[LDA] GaCoSc₂ (#123): transverse speed of sound in a polycrystal = 2.761 km/s, elastic Debye temperature = 367.5 K
[r²SCAN+rVV10] Sm₂BaSe₄ (#62): electron density of states mass = 0.57 m_e, effective density of conduction states at 300 K = 1.1e+19 per cm³, distance to the next conduction band = 0.22 eV, hole mass = 0.79 m_e, hole density of states mass = 1.1 m_e, effective density of valence states at 300 K = 3.1e+19 per cm³